Computed values

Calculations on tetragonal Co1 K2 O7 V2 (P-421m) with HSE06 yield a maximum absolute local magnetic moment on Co (atomic-sphere integration) of 2.51 μ_B.
Calculations on electron carriers in triclinic P1 S2 Sc1 Se2 (P-1) with HSE06 + SOC yield a thermopower S with 1e+18 carriers/cm³ at room temperature of -541 uV/K, a thermopower S with 1e+19 carriers/cm³ at room temperature of -344 uV/K, a thermopower S with 1e+20 carriers/cm³ at room temperature of -155 uV/K and a thermopower S with 1e+21 carriers/cm³ at room temperature of -28 uV/K.